Simulation summary

| crystal | theory | remark | total thermal conductivity (600 K) [W/(m K)] |
|---|---|---|---|
| amorphous Ni54Ti27Zr19 | r2SCAN | a learned potential made the glass; this method failed its lab check | 8.80 |
| glassy Zr80Ti20 | r2SCAN | a learned potential made the glass; this method failed its lab check | 10.8 |
| W77Si5N18 glass (at.%) | r2SCAN | a learned potential made the glass; some cells are partly ordered; this method failed its lab check | 9.15 |
| amorphous Ca59Zr20Ti16P5 | r2SCAN | a learned potential made the glass; the alloy has partly unmixed; this method failed its lab check | 9.42 |